At the DFT (r2SCAN) level, ordered In0.75Ga0.25As (P-4m2) shows a lowest zone-centre optic mode frequency (negative when imaginary) of 48.90 cm-1. At the hybrid DFT (HSE06) level, AuAgNa2S2 (P-6m2) shows a lowest zone-centre optic mode frequency (negative when imaginary) of 15.79 cm-1. At the DFT (r2SCAN) level, ordered CdSn0.5Ge0.5P2 (I-4) (+3.6% biaxial strain in the (100) plane) shows a lowest zone-centre optic mode frequency (negative when imaginary) of 63.22 cm-1. At the DFT (r2SCAN) level, Hg4Cd2STe5 (P3m1) (+1% uniaxial strain along [1-100]) shows a lowest zone-centre optic mode frequency (negative when imaginary) of 13.21 cm-1. At the DFT (PBEsol) level, CrCo3 (Pm-3m) shows a lowest zone-centre optic mode frequency (negative when imaginary) of 185.1 cm-1. According to r2SCAN+D4, CuCsSe (Cmcm) has a lowest zone-centre optic mode frequency (negative when imaginary) of 21.83 cm-1, an average high-frequency dielectric constant of 4.091 and a long-wavelength refractive index n∞ averaged over polarisation directions of 2.023. At the hybrid DFT (HSE06) level, NbTiP2 (P-3m1) shows a lowest zone-centre optic mode frequency (negative when imaginary) of 217.9 cm-1. At the DFT (LDA) level, AlBNAs (Pmm2) shows a lowest zone-centre optic mode frequency (negative when imaginary) of 190.7 cm-1.